{"compound": "alpha-HgS", "method": "r2SCAN+D4", "magnetic moment [μB/formula unit]": 0.00}